DFT results

Crystal & Space group & measured & Method & Remark & Result \\
\hline
amorphous (HfO$_{2}$)$_{0.83}$(SiO$_{2}$)$_{0.17}$ & - & - & r2SCAN+rVV10 & a learned potential made the glass & mass density 8.315 g/cm3; modulus of elasticity in tension 133.005 GPa; mean coordination of the cations 5.931; mean nearest-neighbour bond distance 2.051 angstrom; ΔE$_{f}$ -3.586 eV/atom \\
GaS & Pnma & GaS (hexagonal (lamellar), P63/mmc): density 3.86 g/cm³ & r2SCAN & - & ρ 3.73 g/cm3; E$_{compound}$ − E$_{competing}$ phases 28 meV/atom; E$_{coh}$ 3.65 eV/atom \\
amorphous (ZrO$_{2}$)$_{0.69}$(SiO$_{2}$)$_{0.25}$(HfO$_{2}$)$_{0.06}$ & - & - & r2SCAN+rVV10 & a learned potential made the glass & mass density 5.057 g/cm3; modulus of elasticity in tension 122.597 GPa; mean coordination of the cations 5.875; mean nearest-neighbour bond distance 2.047 angstrom; ΔE$_{f}$ -3.473 eV/atom \\
Cu$_{3}$Ga$_{5}$P$_{2}$Se$_{6}$ & I$\bar{4}$3m, cubic & - & r2SCAN+rVV10 & - & ρ 5.28 g/cm3; E$_{compound}$ − E$_{competing}$ phases 5 meV/atom; E$_{coh}$ 3.72 eV/atom \\
ScRu$_{2}$Al & Fm$\bar{3}$m, cubic & - & r2SCAN & - & ρ 7.73 g/cm3; E$_{compound}$ − E$_{competing}$ phases 36 meV/atom; E$_{coh}$ 5.65 eV/atom; density of states at the Fermi level 1.00 per eV per atom \\
Ca$_{3}$P$_{2}$S$_{8}$ & P$\bar{3}$m1, trigonal & - & r2SCAN & - & ρ 2.51 g/cm3 \\
Ti$_{6}$WN$_{8}$ & Fm$\bar{3}$m, cubic & - & r2SCAN & - & ρ 6.47 g/cm3; E$_{coh}$ 6.56 eV/atom; density of states at the Fermi level 0.45 per eV per atom \\
MgZn$_{4}$S$_{5}$ & I$\bar{4}$, tetragonal & - & r2SCAN & - & ρ 3.673 g/cm3; average distance from each atom to its closest neighbor 2.346 angstrom; lattice constant a 8.605 angstrom; c 5.448 angstrom; mean bond length between the S site and its 4 nearest neighbours 2.358 angstrom \\
Mg$_{3}$CdIn$_{5}$Ga$_{3}$S$_{16}$ & P1, triclinic & - & r2SCAN & - & ρ 4.14 g/cm3; E$_{coh}$ 3.60 eV/atom \\
Co$_{85}$B$_{15}$ glass (at.%) & - & - & r2SCAN & a learned potential made the glass & mass density 8.528 g/cm3; mean coordination 12.31; mean nearest-neighbour bond distance 2.431 angstrom; ΔE$_{f}$ 0.063 eV/atom \\
amorphous (SiO$_{2}$)$_{0.507}$(Al$_{2}$O$_{3}$)$_{0.172}$(B$_{2}$O$_{3}$)$_{0.164}$(Li$_{2}$O)$_{0.157}$ & - & - & r2SCAN+rVV10 & a learned potential made the glass & mass density 2.393 g/cm3; modulus of elasticity in tension 69.738 GPa; mean coordination of the cations 3.898; mean nearest-neighbour bond distance 1.711 angstrom; ΔE$_{f}$ -2.866 eV/atom \\
amorphous (SiO$_{2}$)$_{0.9}$(ZrO$_{2}$)$_{0.1}$ & - & - & r2SCAN+rVV10 & a learned potential made the glass & mass density 2.489 g/cm3; modulus of elasticity in tension 67.340 GPa; mean coordination of the cations 4.135; mean nearest-neighbour bond distance 1.674 angstrom; ΔE$_{f}$ -3.021 eV/atom \\
amorphous Ga94Zn6 oxide & - & - & r2SCAN+rVV10 & a learned potential made the glass & mass density 5.328 g/cm3; modulus of elasticity in tension 121.807 GPa; mean coordination of the cations 4.638; mean nearest-neighbour bond distance 1.904 angstrom; ΔE$_{f}$ -1.987 eV/atom \\
Y$_{2}$Co$_{2}$O$_{7}$ & Fd$\bar{3}$m, cubic & - & r2SCAN+U & - & ρ 5.70 g/cm3; E$_{compound}$ − E$_{competing}$ phases 56 meV/atom \\
amorphous In$_{2}$O$_{3}$–ZnO (65.3 mol% In$_{2}$O$_{3}$, 34.7 mol% ZnO) & - & - & r2SCAN+rVV10 & a learned potential made the glass & mass density 6.77 g/cm3 \\
Pb$_{2}$AuCuS$_{2}$F$_{2}$ & P$\bar{4}$m2, tetragonal & - & r2SCAN & - & ρ 8.947 g/cm3; average distance from each atom to its closest neighbor 2.550 angstrom; lattice constant a 3.974 angstrom; c 9.130 angstrom; mean bond length between the Au site and its 8 nearest neighbours 2.695 angstrom \\
YNb$_{2}$C$_{3}$ & P$\bar{3}$m1, trigonal & - & r2SCAN & - & ρ 6.86 g/cm3; E$_{coh}$ 7.23 eV/atom; density of states at the Fermi level 0.309 per eV per atom \\
Ga$_{5}$As$_{2}$P$_{3}$ & I$\bar{4}$m2, tetragonal & - & r2SCAN & - & ρ 4.632 g/cm3; average distance from each atom to its closest neighbor 2.391 angstrom; lattice constant a 3.916 angstrom; c 27.64 angstrom; mean bond length between the P site and its 4 nearest neighbours 2.374 angstrom \\
YGaN$_{2}$ & Fdd2, orthorhombic & - & r2SCAN & - & ρ 5.94 g/cm3; E$_{coh}$ 5.20 eV/atom \\
ThRuP$_{8}$ & P$\bar{3}$1c, trigonal & - & r2SCAN & - & ρ 5.18 g/cm3; E$_{compound}$ − E$_{competing}$ phases 63 meV/atom; E$_{coh}$ 4.52 eV/atom \\
Nb2MoS4Se2 & P-6m2 & - & r2SCAN+rVV10 & - & ρ 5.123 g/cm3; average distance from each atom to its closest neighbor 2.492 angstrom; lattice constant a 3.329 angstrom; c 19.18 angstrom; mean bond length between the Nb site and its 6 nearest neighbours 2.473 angstrom \\
Ti$_{3}$Mo$_{5}$ & Fmmm, orthorhombic & - & r2SCAN & - & ρ 8.243 g/cm3; average distance from each atom to its closest neighbor 2.684 angstrom; lattice constant a 6.302 angstrom; cell length b 8.692 angstrom; c 9.170 angstrom; mean bond length between the Ti site and its 8 nearest neighbours 2.733 angstrom \\
CaBe2Ge2-type CeNi$_{2}$As$_{2}$ & - & - & r2SCAN & - & ρ 8.17 g/cm3 \\
strontium scandate & C2/m, monoclinic & SrSc2O4 (Pnma): density 4.59 g/cm³ & r2SCAN+D3(BJ) & - & ρ 4.082 g/cm3; average distance from each atom to its closest neighbor 2.059 angstrom; lattice constant a 19.97 angstrom; cell length b 3.469 angstrom; c 5.674 angstrom; angle between the a and c axes of the conventional cell 90.28 ° \\